crystal, space group, method, result
Rn, Im-3m, HSE06+D3, cell volume V 153.7 Å³; number of atoms in the cell 2
ordered Ga0.5In0.5As0.5Sb0.5, Pmm2, PBEsol, unit cell volume 113.6 Å³; number of atoms in the cell 4; volume per atom 28.40 Å³
MgSbI2, P-3m1, rev-vdW-DF2, unit cell volume 280.3 Å³; number of atoms in the cell 8
InSbTe3, R3m, optB88-vdW, "conventional cell volume (hexagonal axes, Z = 3) 501.6 Å³"
MgBe4SSe4, I-4m2, HSE06, unit cell volume (20 atoms) 361.3 Å³
VTiRh6, P4/mmm, HSE06, unit cell volume (8 atoms) 107.7 Å³
Li4ZnP2, I2_12_12_1, r2SCAN+rVV10, unit cell volume (Z = 4) 398.4 Å³
W2IrPt, Cmmm, PBEsol, volume of the conventional unit cell 119.0 Å³; number of formula units Z 2
ordered Hf0.25Ti0.75O2, Imm2, SevenNet-l3i5 (machine-learned potential), unit cell volume 537.5 Å³; number of atoms in the cell 48
KCrO2 (potassium chromite), R3m, r2SCAN, volume of the conventional unit cell (hexagonal axes) 143.8 Å³; number of atoms in the cell 12
TaRh2, Cmcm, r2SCAN, unit-cell volume (Z = 4) 180.8 Å³
B2 NiAl, Pm-3m, LDA, volume of the conventional unit cell (2 atoms) 22.76 Å³
IrRu7Ge2Si6, Pm, PBE, cell volume V (16 atoms) 224.6 Å³
SnGeAs2, R3m, r2SCAN+rVV10, unit cell volume (hexagonal axes) 317.0 Å³; number of formula units Z 3
Rb2TlInTe2, Pm, PBEsol, unit cell volume (Z = 2) 486.0 Å³
CdIn4P4Se, R3m, PET-MAD-S 1.6 (machine-learned potential), unit cell volume (hexagonal axes) 788.1 Å³; number of atoms in the cell 30